First-principles data

According to r2SCAN+rVV10, a Cmce Ga(111)/P6₃22 CaTa₄O₁₁(101̄2) junction has a shortest distance across of 1.92 Å.
According to r2SCAN+rVV10, a Cmcm NbB(010)/I4/mmm Ba₂ZrS₄(001) junction has a shortest distance across of 2.61 Å and an interface dipole of 1.38 eV.
According to r2SCAN+rVV10, a Fm3̄m LaSe(100)/P3̄m1 Pr₂O₂S(011̄1) junction has a shortest distance across of 2.26 Å and an interface dipole of -0.0539 eV.
At the r2SCAN+rVV10 level, a P6₃/mmc AuSn(101̄0)/I4₁md NbAs(001) junction shows a shortest distance across of 2.76 Å.
According to r2SCAN+rVV10, a P6₃mc MoN(101̄0)/R3̄m NaErS₂(101̄4) junction has a shortest distance across of 2.38 Å and an interface dipole of 1.05 eV.
According to r2SCAN+rVV10, Fm-3m Ag(111) on R-3 MnTiO3(0001) has a shortest distance across of 2.69 Å and an interface dipole of 0.950 eV.
According to r2SCAN+rVV10, a P6/mmm TaB₂(101̄1)/P3₁21 B₂O₃(011̄1) junction has a shortest distance across of 1.59 Å and an interface dipole of 0.229 eV.
According to r2SCAN+rVV10, an I4₁md NbAs(001)/C2 Ni₅Ge₃(110) junction has a shortest distance across of 2.36 Å.
At the r2SCAN+rVV10 level, a Pnma Ni₂Ge(101)/P3̄m1 Ge₂Sb₂Te₅(0001) junction shows a shortest distance across of 2.45 Å and an interface dipole of 0.37 eV.
According to r2SCAN+rVV10, a P6₄22 TaSi₂(101̄1)/Cmcm InPO₄(011) junction has a shortest distance across of 1.68 Å and an interface dipole of -0.95 eV.
At the r2SCAN+rVV10 level, Fm-3m ZrC(100) on I41md TaAs(001), fit 2 shows a shortest distance across of 2.15 Å.
At the r2SCAN+rVV10 level, a Pm3̄m FeCo(110)/Fm3̄m Li₂S(111) junction, lattice match 2 shows a shortest distance across of 2.35 Å and an interface dipole of 1.83 eV.
According to r2SCAN+rVV10, P63/mcm Ti5Si3(10-10) on P2/c ZnWO4(110) has a shortest distance across of 1.95 Å and an interface dipole of -1.27 eV.
According to r2SCAN+rVV10, a R3̄m Sb(0001)/P2₁/c LaTaO₄(001) junction has a shortest distance across of 3.01 Å and an interface dipole of 0.345 eV.
At the r2SCAN+rVV10 level, a Fm3̄m Pd(110)/F4̄3m GaAs(110) junction shows a shortest distance across of 2.43 Å and an interface dipole of 0.15 eV.
According to r2SCAN+rVV10, a P6/mmm YB₂(101̄1)/F4̄3m InP(110) junction has a shortest distance across of 1.97 Å and an interface dipole of -1.20 eV.